First-principles data

[DFT (PBEsol)] zabuyelite (Li2CO3) (C2/c): minimum atomic pair distance r_min = 1.281 Å